Simulation summary

## trigonal Pb2GeBr6 (space group P-31m, no. 162)
r2SCAN+rVV10 results
cell volume V: 299.5 Å³
number of formula units Z: 1

## rhombohedral MgInAlO4 (space group R3m, no. 160)
DFT (PBE) results
conventional cell volume (hexagonal axes, 21 atoms): 245.7 Å³

## monoclinic AgMnSbO4F2 (space group P2_1/c, no. 14)
r2SCAN+U+rVV10 results
unit cell volume: 874.1 Å³
number of formula units Z: 8
volume per atom: 12.14 Å³

## FeCl3 (space group C2/m)
r2SCAN+rVV10 results
unit cell volume: 370.2 Å³
number of atoms in the cell: 16
volume per atom: 23.14 Å³